Simulation summary

Compound & Method & Remark & Insulator density [g/cm3] & Insulator's high-frequency relative permittivity ε$_{∞}$ \\
\hline
Ga$_{2}$AsP covered by Si$_{0.1}$Zr$_{0.9}$O$_{2}$ & r2SCAN & a learned potential made the glass; this method failed its lab check & 4.915 & 4.237 \\
4H-SiC covered by SiZnO$_{3}$ & r2SCAN & a learned potential made the glass & 3.373 & 2.612 \\
amorphous Si0.8Zn0.2O1.8 on 4H-SiC & r2SCAN & a learned potential made the glass & 2.58 & 2.26 \\
4H-SiC covered by Ge$_{2}$Nb$_{2}$O$_{9}$ & r2SCAN & a learned potential made the glass & 3.29 & 3.00 \\
amorphous Sm0.8Zr0.2O1.16N0.29 on 4H-SiC & r2SCAN & a learned potential made the glass & 6.596 & 4.564 \\